Q: What does DD-RSH-CAM give for the V_N defect in zinc diazide [P2₁/c] (on the 4e position, fractional coordinates 0.41, 0.57, 0.82)?
A: The (+1/0) charge transition level above the VBM is 4.66 eV, the donor ionization energy (+1/0) is 2.33 eV, the acceptor ionization energy (0/−1) is 5.76 eV and the (0/−1) charge transition level below the CBM is 1.23 eV.